DFT (r2SCAN) predicts that Zn$_3$OF$_4$ (space group Cc) has an electron density of states mass of 0.38 m_e, an effective density of conduction states at 300 K of 6e+18 per cm³, a distance to the next conduction band of 3.46 eV, a hole mass of 14 m_e, a hole density of states mass of 14 m_e and an effective density of valence states at 300 K of 1.3e+21 per cm³.

r2SCAN+rVV10 gives C$_7$H$_8$BrNO (space group P-1) an electron density of states mass of 2.9 m_e, an effective density of conduction states at 300 K of 1.3e+20 per cm³, a distance to the next conduction band of 0.05 eV, a hole mass of 19 m_e, a hole density of states mass of 11 m_e and an effective density of valence states at 300 K of 8.9e+20 per cm³.

r2SCAN+rVV10 predicts that CaGa2Te4 (space group I422) has an electron density of states mass of 0.20 m_e, an effective density of conduction states at 300 K of 2.3e+18 per cm³, a distance to the next conduction band of 2.30 eV, a hole mass of 0.38 m_e, a hole density of states mass of 0.73 m_e and an effective density of valence states at 300 K of 1.5e+19 per cm³.

DFT (r2SCAN) predicts that RbK2LiH4 (space group Cmcm) has an electron density of states mass of 1.2 m_e, an effective density of conduction states at 300 K of 3.5e+19 per cm³, a distance to the next conduction band of 0.43 eV, a hole mass of 5.6 m_e, a hole density of states mass of 9.0 m_e and an effective density of valence states at 300 K of 6.8e+20 per cm³.